First-principles data

With r2SCAN, we obtain for Pt on H on InP(110) an electron barrier height of 0.280 eV. Calculations on titanium on (110)-oriented silicon capped with 2 atomic layers of BeTe with PBE yield an electron barrier height of 0.992 eV, a W_sep of 0.590 J/m² and a S parameter for Fermi-level pinning of 0.17. With LDA, we obtain for Ca on 3-plane MgSe on InP(110) an electron barrier height of 0.199 eV and a W_sep of 1.19 J/m². Calculations on NiSi2 on Si, type A, doped to 3 × 10²⁰ cm⁻³ with PBEsol interface lineup with HSE06 bulk band edges including spin-orbit coupling yield an electron barrier height of 0.605 eV.